DFT results

Formula  Space group  Functional  Energy by which the lowest direct gap exceeds the band gap with the DD-r2SCANH functional [eV]
BaZrSe₃ (barium zirconium selenide)  Pnma  DD-r2SCANH with spin-orbit coupling  0.00